* GaPSe2S2 (space group P1): r2SCAN+rVV10 vibrational entropy (50 K) 24.0 J/(mol K), vibrational entropy (100 K) 65.4 J/(mol K), vibrational entropy (200 K) 133.8 J/(mol K), vibrational entropy (298 K) 183.6 J/(mol K), vibrational entropy (600 K) 280.8 J/(mol K), vibrational entropy (1000 K) 355.8 J/(mol K)